Crystal	Symmetry	Theory	Remark	Glass limit of κ_lat [W/m·K]
tetragonal LaCu₂Ga₂	I4/mmm, #139	DFT (r2SCAN)	metallic, and in good metals electrons carry most of the heat	0.68